Calculated properties

Formula	Symmetry	Method	Result
ScRu2RhC	P4/mmm	r2SCAN meta-GGA	ΔE_hull 35 meV/atom; crystal binding energy relative to isolated atoms 6.33 eV atom⁻¹; DOS at EF 0.37 per eV per atom; Sommerfeld constant without mass enhancement 4.40 mJ/(mol K²); volumetric mass density 9.01 g/cc
La6Au2S	P21/c	r2SCAN meta-GGA	ΔE_hull 55 meV/atom; crystal binding energy relative to isolated atoms 4.62 eV atom⁻¹; DOS at EF 0.94 per eV per atom; Sommerfeld constant without mass enhancement 19.98 mJ/(mol K²); volumetric mass density 7.16 g/cc; ΔEf with SOC -0.924 eV atom⁻¹
La₃Ga₄	Immm, no. 71	r2SCAN meta-GGA	ΔE_hull 1 meV/atom; crystal binding energy relative to isolated atoms 4.05 eV atom⁻¹; DOS at EF 0.51 per eV per atom; Sommerfeld constant without mass enhancement 8.47 mJ/(mol K²); volumetric mass density 6.27 g/cc
Ru₃Zn	P6̄m2, no. 187	r2SCAN meta-GGA	ΔE_hull 37 meV/atom; crystal binding energy relative to isolated atoms 5.11 eV atom⁻¹; DOS at EF 0.50 per eV per atom; Sommerfeld constant without mass enhancement 4.76 mJ/(mol K²); volumetric mass density 11.27 g/cc
CoNi5Pt2	C2/m	r2SCAN meta-GGA	ΔE_hull 25 meV/atom; crystal binding energy relative to isolated atoms 4.99 eV atom⁻¹; DOS at EF 1.00 per eV per atom; Sommerfeld constant without mass enhancement 18.96 mJ/(mol K²); volumetric mass density 12.92 g/cc; ΔEf with SOC -0.070 eV atom⁻¹
YAu8Zn2	C2/m	r2SCAN meta-GGA	ΔE_hull 22 meV/atom; crystal binding energy relative to isolated atoms 3.49 eV atom⁻¹; DOS at EF 0.21 per eV per atom; Sommerfeld constant without mass enhancement 5.5 mJ/(mol K²); volumetric mass density 15.31 g/cc; ΔEf with SOC -0.363 eV atom⁻¹
Ru2AlGe	P4/mmm	r2SCAN meta-GGA	ΔE_hull 2 meV/atom; crystal binding energy relative to isolated atoms 5.53 eV atom⁻¹; DOS at EF 0.42 per eV per atom; Sommerfeld constant without mass enhancement 3.92 mJ/(mol K²); volumetric mass density 9.44 g/cc
Sc3MgZr4	P-1	r2SCAN meta-GGA	ΔE_hull 78 meV/atom; crystal binding energy relative to isolated atoms 4.52 eV atom⁻¹; DOS at EF 1.07 per eV per atom; Sommerfeld constant without mass enhancement 20.24 mJ/(mol K²); volumetric mass density 4.58 g/cc
SrAg₂Ga₂	I4/mmm, no. 139	r2SCAN meta-GGA	ΔE_hull 96 meV/atom; crystal binding energy relative to isolated atoms 2.91 eV atom⁻¹; DOS at EF 0.46 per eV per atom; Sommerfeld constant without mass enhancement 5.40 mJ/(mol K²); volumetric mass density 6.62 g/cc
SrAu6Ge2	C2/m	r2SCAN meta-GGA	ΔE_hull 85 meV/atom; crystal binding energy relative to isolated atoms 3.58 eV atom⁻¹; DOS at EF 0.31 per eV per atom; Sommerfeld constant without mass enhancement 6.48 mJ/(mol K²); volumetric mass density 12.51 g/cc; ΔEf with SOC -0.239 eV atom⁻¹
Ca₂LaMg	P4mm, no. 99	r2SCAN meta-GGA	ΔE_hull 42 meV/atom; crystal binding energy relative to isolated atoms 2.47 eV atom⁻¹; DOS at EF 0.81 per eV per atom; Sommerfeld constant without mass enhancement 7.64 mJ/(mol K²); volumetric mass density 2.72 g/cc
Co₈In	I4/mmm, no. 139	r2SCAN meta-GGA	ΔE_hull 99 meV/atom; crystal binding energy relative to isolated atoms 4.37 eV atom⁻¹; DOS at EF 0.59 per eV per atom; Sommerfeld constant without mass enhancement 12.60 mJ/(mol K²); volumetric mass density 9.16 g/cc
Mg3Ir2Si3	Pnma	r2SCAN meta-GGA	ΔE_hull 67 meV/atom; crystal binding energy relative to isolated atoms 4.71 eV atom⁻¹; DOS at EF 0.26 per eV per atom; Sommerfeld constant without mass enhancement 4.88 mJ/(mol K²); volumetric mass density 6.61 g/cc; ΔEf with SOC -0.532 eV atom⁻¹
Cs₃Eu₄Cl₁₂	Im3̄, no. 204	r2SCAN+rVV10	ΔE_hull 9 meV/atom; crystal binding energy relative to isolated atoms 4.10 eV atom⁻¹; DOS at EF 0.89 per eV per atom; Sommerfeld constant without mass enhancement 39.9 mJ/(mol K²); volumetric mass density 3.52 g/cc
Pt₂TlSn	Pmmn, no. 59	r2SCAN meta-GGA	ΔE_hull 0.0 meV/atom; crystal binding energy relative to isolated atoms 4.60 eV atom⁻¹; DOS at EF 0.36 per eV per atom; Sommerfeld constant without mass enhancement 3.36 mJ/(mol K²); volumetric mass density 14.09 g/cc; ΔEf with SOC -0.386 eV atom⁻¹
YbPtO₃	Cmcm, no. 63	r2SCAN meta-GGA	ΔE_hull 250 meV/atom; crystal binding energy relative to isolated atoms 5.13 eV atom⁻¹; DOS at EF 1.10 per eV per atom; Sommerfeld constant without mass enhancement 13.00 mJ/(mol K²); volumetric mass density 11.92 g/cc; ΔEf with SOC -1.903 eV atom⁻¹